Calculations on hexagonal dipotassium disulfide (KS) (No. 189) with DFT-LDA yield a cell volume (12 atoms) of 334.0 Å³ and a volume per atom of 27.84 Å³. Calculations on tetragonal Ni4Ag4Ge (No. 139) with DFT (PBEsol) yield a cell volume (18 atoms) of 246.2 Å³. Calculations on orthorhombic CdBe2S3 (No. 43) with r2SCAN+rVV10 yield a cell volume of 1666 Å³ and a number of atoms in the cell of 96. With DFT (PBEsol), we obtain for cubic Cs2NaGaF6 (No. 225) a cell volume of 648.0 Å³ and a number of formula units Z of 4. Calculations on Ni3Ti-type HfPt3 with r2SCAN meta-GGA yield a cell volume of 257.4 Å³ and a number of formula units Z of 4. With r2SCAN meta-GGA, we obtain for Zr2NiSb (Amm2) a cell volume (Z = 2) of 158.3 Å³ and a volume per atom of 19.79 Å³. Calculations on NbWRh2Ni4 (Cmmm) with MACE-MPA-0 (machine-learned potential) yield a cell volume (Z = 2) of 209.8 Å³. Calculations on ScPd (Pm-3m) with r2SCAN meta-GGA yield a cell volume of 35.74 Å³ and a number of formula units Z of 1. With r2SCAN meta-GGA, we obtain for orthorhombic Mg3Zn2O5 (No. 63) a cell volume of 378.8 Å³ and a number of formula units Z of 4. Calculations on orthorhombic Sn2SSe (No. 25) with DFT (PBEsol) yield a cell volume of 100.8 Å³, a number of formula units Z of 1 and a volume per atom of 25.19 Å³. Calculations on B1 calcium telluride with DFT (PBE) yield a cell volume (Z = 4) of 260.5 Å³. With r2SCAN meta-GGA, we obtain for tetragonal NiCu3Be4 (No. 139) a cell volume (16 atoms) of 149.4 Å³. With EAM (force field), we obtain for trigonal FeCoCu (No. 156) a cell volume (Z = 1) of 34.67 Å³. With DFT-LDA, we obtain for tetragonal ScGa4N5 (No. 119) a cell volume of 232.6 Å³ and a number of formula units Z of 2. Calculations on orthorhombic LiRh6Ga (No. 65) with DFT (PBE) yield a cell volume of 220.5 Å³, a number of formula units Z of 2 and a volume per atom of 13.78 Å³. Calculations on orthorhombic TbNiPtGe (No. 33) with DFT (PBE) yield a cell volume of 282.1 Å³ and a number of formula units Z of 4.